DFT results

formula & space group & case & functional & result & measured \\
\hline
Rh$_3$Ga$_2$S$_2$ & #166 & - & r2SCAN & elastic constant C33 188.1 GPa; elastic constant C44 57.88 GPa; Poisson's ratio (Hill average) 0.286; longitudinal speed of sound in a polycrystal 5.205 km/s; transverse speed of sound in a polycrystal 2.851 km/s; elastic Debye temperature 376.0 K & - \\
Fe8N & I4/mmm & - & r2SCAN+SOC & orbital moments (spins along c, N) -0.002 μB & - \\
PbFCl-type HoSF & - & - & r2SCAN+SOC & undoped Seebeck coefficient (900 K) -442 μV/K & - \\
C$_{12}$H$_{10}$CuN$_2$O$_8$ & #2 & - & r2SCAN+rVV10 & energy above hull 168 meV/atom; cohesive energy 5.16 eV/atom; density 2.11 g/cm³ & - \\
open-framework silicon (Si24) & - & substitutional B (B$_{\mathrm{Si}}$), frac. coords [0, 0.03, 0.09], Wyckoff symbol 8f & HSE06 & transition level above valence band (0/-1) 0.03 eV; transition level below conduction band (0/-1) 1.00 eV & Si (Fd-3m): defect level above the valence band = 0.046 eV (for B, acceptor, optical ionization energy, photoconductivity and absorption); Si (diamond, Fd-3m): defect level above the valence band = 0.045 eV (for B, acceptor) \\
AgCd$_2$InS$_4$ & #121 & - & DD-r2SCANH with spin-orbit coupling & excess of the least direct gap over the band gap by DD-r2SCANH 0.00 eV & - \\
MoNi$_3$ deposited on InGaAs$_2$(001) & - & - & r2SCAN & interface energy 0.88 J/m² & - \\
Sr$_3$Au$_4$In$_2$Ga$_2$ & #164 & - & r2SCAN & interband ε2 (3 eV) 6.8; interband ε2 (5 eV) 4.7 & - \\
γ-LiFeO2 & I41/amd & at 300 K & r2SCAN+U & cubic forces at classical thermal displacements percent of harmonic 16; four phonon percent of heat carrying phonons scattering 32; tunnelling percent of conductivity 9 & - \\
Mn$_3$Sb(PO$_4$)$_6$ & #146 & - & r2SCAN+U & electrons per atom (filled shells, P 3p) 1.0; band centre from the Fermi level (filled shells, P 3p) -5.17 eV; electrons per atom (filled shells, O 2p) 5.0; band centre from the Fermi level (filled shells, O 2p) -2.93 eV & - \\
LaIr$_2$Sn$_2$ & #139 & - & r2SCAN & interband ε2 (0.5 eV) 51; interband ε2 (0.75 eV) 31; interband ε2 (1 eV) 22; interband ε2 (1.25 eV) 14; interband ε2 (1.5 eV) 11; interband ε2 (2 eV) 14 & - \\
Cd3HgS4 & P-43m & - & HSE06 & calculated widest gap near the Fermi level 1.649 eV; calculated gap between filled and empty levels 1.649 eV & - \\